DFT results

Bi2Zr6SbO6 (Fmmm) | DFT (PBEsol) (remark: doubtful: it relaxed to a cell whose proportions differ from the given one's by over 8%) | volume of the conventional unit cell (Z = 4) 940.6 Å³
Ta2Bi2PbO9 (I4/mmm) | DFT (r2SCAN) | unit cell volume 380.4 Å³ | number of atoms in the cell 28